Calculated properties

NaCuC2 (space group P4/mmm, tetragonal); r2SCAN; effective mass of electrons: 0.34 m₀
ScZrRhPd (space group F-43m, cubic); r2SCAN; Sc 3d PDOS at EF (states/eV/Sc atom): 0.57; Zr 4d PDOS at EF (states/eV/Zr atom): 1.09; Rh 4d PDOS at EF (states/eV/Rh atom): 0.56; Pd 4d PDOS at EF (states/eV/Pd atom): 0.30
NbIrZn2 (space group F-43m, cubic), 193Ir Mössbauer effect; r2SCAN; isomeric shift of iridium referred to Ir metal: 1.04 mm/s; Mössbauer quadrupole splitting of iridium: 0.00 mm/s
GdFeO3-type BaZrS3, (010) facet, top layer BaS, then S, from the bulk band edges; r2SCAN+rVV10; surface electron affinity χ: 2.95 eV